Simulation summary

Calculations on BaIn<sub>2</sub>O<sub>4</sub> (No. 14) with MS2 yield a cell volume V (56 atoms) of 827.1 Å³.

Calculations on RbCuO<sub>2</sub> (No. 63) with r2SCAN+D3(BJ) yield a unit cell volume (16 atoms) of 303.2 Å³.

Calculations on Ni3Zn2Al (Cmmm) with PET-OMat-S (machine-learned potential) yield a unit cell volume (12 atoms) of 144.1 Å³.

With vdW-DF-cx, we obtain for CdInGaSiAs<sub>4</sub> (No. 82) a cell volume V of 404.8 Å³ and a number of atoms in the cell of 16.

With AM05, we obtain for FeB-type HfSi (Pnma) a volume of the conventional unit cell (8 atoms) of 132.8 Å³.

With PET-OMat-S (machine-learned potential), we obtain for Y<sub>2</sub>RuNi (No. 123) a cell volume V of 78.07 Å³ and a number of formula units Z of 1.

With PBE+U, we obtain for Ba2MnOF6 (Cc) a unit cell volume (Z = 4) of 618.4 Å³.

Calculations on GaAlN<sub>2</sub> (No. 31) with DFT (LDA) yield a cell volume V of 169.5 Å³ and a number of atoms in the cell of 16.

Calculations on MgZnSe<sub>2</sub> (No. 31) with DFT (LDA) yield a volume of the unit cell of 193.6 Å³ and a number of formula units Z of 2.

Calculations on LaRhSn<sub>3</sub> (No. 107) with DFT-r2SCAN yield a unit cell volume (Z = 2) of 251.2 Å³.

Calculations on Na<sub>3</sub>AgCoO<sub>4</sub> (No. 1) with DFT-r2SCAN yield a unit cell volume of 131.1 Å³ and a number of atoms in the cell of 9.

With DFT-PBEsol, we obtain for BaMg<sub>2</sub>Bi<sub>2</sub> (No. 139) a cell volume V of 314.7 Å³, a number of atoms in the cell of 10 and a volume per atom of 31.47 Å³.

With DFT-PBEsol, we obtain for La6BiSe8 (Fm-3m) a unit cell volume (60 atoms) of 1736 Å³.

Calculations on double perovskite K<sub>2</sub>NaAlH<sub>6</sub> with HSE06+D3 yield a conventional cell volume of 487.6 Å³ and a number of formula units Z of 4.

With DFT (LDA), we obtain for Pb<sub>4</sub>ZnS<sub>4</sub>Se (No. 160) a cell volume (hexagonal axes) of 894.4 Å³, a number of atoms in the cell of 30 and a volume per atom of 29.81 Å³.

Calculations on FeS (No. 194) with DFT-PBEsol yield a conventional cell volume (4 atoms) of 46.98 Å³.

With mBEEF, we obtain for AgAlO<sub>2</sub> (No. 33) a unit-cell volume (Z = 4) of 207.6 Å³.

Calculations on TaCo<sub>3</sub> (No. 166) with DFT-r2SCAN yield a cell volume V (hexagonal axes) of 426.2 Å³ and a number of formula units Z of 9.

With DFT-PBEsol, we obtain for Bi<sub>2</sub>S<sub>3</sub> (No. 167) a cell volume V (hexagonal axes) of 815.4 Å³ and a number of atoms in the cell of 30.

Calculations on half-Heusler YNiBi (No. 216) with DFT-PBE yield a unit cell volume of 272.5 Å³ and a number of atoms in the cell of 12.

With PET-OMat-S (machine-learned potential), we obtain for NiCuTe (No. 216) a conventional cell volume (12 atoms) of 202.9 Å³.

With r2SCAN+D4, we obtain for AuTeBr (P21/c) a unit cell volume of 352.8 Å³ and a number of formula units Z of 4.

With PET-OMat-S (machine-learned potential), we obtain for PtPdCoNi3 (R3m) a conventional cell volume (hexagonal axes) of 224.2 Å³ and a number of formula units Z of 3.

Calculations on PrCrO4 (I41/amd) with r2SCAN+U yield a cell volume V of 352.3 Å³, a number of formula units Z of 4 and a volume per atom of 14.68 Å³.